Sb1 Sn1 V6 in Pm-3 by r2SCAN → incompressibility 181 GPa